Computed values

Task: estimate the r²SCAN+rVV10 result for ordered WSe0.5S1.5 [Pm, #6] (at 300 K).
Answer: lattice thermal conductivity 61 W/(m K), isotopically pure lattice thermal conductivity 66 W/(m K), lattice thermal conductivity in 100 nm grains 20 W/(m K), lattice thermal diffusivity 32 mm²/s, isochoric heat capacity 1.91 MJ/(m³ K) and heat capacity weighted anharmonic linewidth percent of frequency 0.17

Task: estimate the r²SCAN result for ordered Ca2Ge0.5Si0.5 [R-3m, #166] (at 600 K).
Answer: lattice thermal conductivity 2.6 W/(m K), isotopically pure lattice thermal conductivity 2.6 W/(m K), lattice thermal conductivity in 100 nm grains 2.2 W/(m K), lattice thermal diffusivity 2.0 mm²/s, isochoric heat capacity 1.33 MJ/(m³ K) and heat capacity weighted anharmonic linewidth percent of frequency 4.1

Task: estimate the r²SCAN result for ScVO4 [P2/c] (at 300 K).
Answer: lattice thermal conductivity (a) 3.5 W/(m K), lattice thermal conductivity (b) 2.0 W/(m K) and lattice thermal conductivity (c) 4.0 W/(m K)

Q: What does r²SCAN give for CaGa4O7 [C2/c, #15] (at 300 K)?
A: The lattice thermal conductivity is 7.2 W/(m K), the isotopically pure lattice thermal conductivity is 7.3 W/(m K), the lattice thermal conductivity in 100 nm grains is 4.8 W/(m K), the lattice thermal diffusivity is 3.2 mm²/s, the isochoric heat capacity is 2.29 MJ/(m³ K) and the heat capacity weighted anharmonic linewidth percent of frequency is 1.3.

Task: estimate the r²SCAN result for BaNb2O3(PO4)2 [R-3c, #167] (at 300 K).
Answer: lattice thermal conductivity (a) 1.7 W/(m K), lattice thermal conductivity (b) 1.7 W/(m K) and lattice thermal conductivity (c) 1.2 W/(m K)

Task: estimate the r²SCAN+rVV10 result for CdAlSbS [R3m, #160] (at 300 K).
Answer: lattice thermal conductivity (a) 10 W/(m K), lattice thermal conductivity (b) 10 W/(m K) and lattice thermal conductivity (c) 8.8 W/(m K)

Task: estimate the r²SCAN result for SrVO3Cl [Pnma, #62] (at 600 K).
Answer: lattice thermal conductivity (a) 0.85 W/(m K), lattice thermal conductivity (b) 2.8 W/(m K) and lattice thermal conductivity (c) 0.92 W/(m K)

Task: estimate the r²SCAN result for KYO2 [R-3m, #166] (at 300 K).
Answer: lattice thermal conductivity 8.9 W/(m K), isotopically pure lattice thermal conductivity 8.9 W/(m K), lattice thermal conductivity in 100 nm grains 6.5 W/(m K), lattice thermal diffusivity 4.0 mm²/s, isochoric heat capacity 2.22 MJ/(m³ K) and heat capacity weighted anharmonic linewidth percent of frequency 1.7

Task: estimate the r²SCAN+rVV10 result for Cs2Pd3S4 [Fmmm, #69] (at 300 K).
Answer: lattice thermal conductivity (a) 4.4 W/(m K), lattice thermal conductivity (b) 4.2 W/(m K) and lattice thermal conductivity (c) 0.68 W/(m K)

Task: estimate the r²SCAN result for zinc oxide [R3m, #160] (at 300 K).
Answer: lattice thermal conductivity 39 W/(m K), isotopically pure lattice thermal conductivity 43 W/(m K), lattice thermal conductivity in 100 nm grains 19 W/(m K), lattice thermal diffusivity 14 mm²/s, isochoric heat capacity 2.81 MJ/(m³ K) and heat capacity weighted anharmonic linewidth percent of frequency 0.74
Experiment gives ZnO (wurtzite, P63mc) a thermal conductivity of 0.54 W/(cm K) (approximate value).

Task: estimate the r²SCAN+U result for Co2(TeO3)F2 [Pnma, #62] (at 600 K).
Answer: lattice thermal conductivity 2.3 W/(m K), isotopically pure lattice thermal conductivity 2.3 W/(m K), lattice thermal conductivity in 100 nm grains 2.0 W/(m K), lattice thermal diffusivity 0.74 mm²/s, isochoric heat capacity 3.10 MJ/(m³ K) and heat capacity weighted anharmonic linewidth percent of frequency 5.2

Q: What does r²SCAN+rVV10 give for CrMoSe2S2 [P-6m2, #187] (at 300 K)?
A: The lattice thermal conductivity is 42 W/(m K), the isotopically pure lattice thermal conductivity is 48 W/(m K), the lattice thermal conductivity in 100 nm grains is 19 W/(m K), the lattice thermal diffusivity is 22 mm²/s, the isochoric heat capacity is 1.92 MJ/(m³ K) and the heat capacity weighted anharmonic linewidth percent of frequency is 0.41.